When CaLa$_{3}$Ga$_{2}$ in Pmc2$_{1}$, orthorhombic is calculated with r²SCAN, the normalized volume derivative of the magnetic moment, (V/M)(dM/dV) is 8.18 and the hydrostatic bulk modulus is 37.6 GPa.
We ran r²SCAN on the (001) face of Y$_{4}$GaCBi in Cmcm, orthorhombic (outermost layer Y$_{2}$GaCBi, subsurface 2 Y) and found that its electron work function is 3.38 eV.
When KAu3Ge in P4/nmm is calculated with r²SCAN, the incompressibility is 63 GPa.
We ran r²SCAN+rVV10 on Ag$_{2}$CdSnSeS$_{3}$ in Cm, monoclinic and found that its C$_{46}$ is 0.1 GPa.
We ran r²SCAN on La$_{8}$Mg in I4/mmm, tetragonal and found that its density of electronic states at ε$_{F}$ is 1.36 per eV per atom.
When Ta4CoNi in P4/mcc is calculated with r²SCAN, the atomic volume is 15.4 A^3/atom.
When CoIr$_{2}$ in P$\bar{3}$m1, trigonal is calculated with r²SCAN, the partial DOS of Co 3d states at E$_{F}$ per eV and Co atom is 1.25 and the partial DOS of Ir 5d states at E$_{F}$ per eV and Ir atom is 0.88.
We ran r²SCAN + SOC on LiCuZrSeS$_{2}$ in Cmcm, orthorhombic and found that its spin-orbit-induced spin splitting in the valence band is 0.00 meV, its linear spin-splitting coefficient for holes is 0.00 eV Å, its spin splitting of the conduction band is 0.00 meV and its SOC-induced spin-splitting parameter α (conduction band) is 0.00 eV Å.